Computed values

| compound | symmetry | functional | volume of the unit cell (hexagonal axes, 36 atoms) [Å³] | volume per atom [Å³] |
|---|---|---|---|---|
| Nb₂Co₃NiSi₆ | R3m, No. 160 | r2SCAN | 497.6 | 13.82 |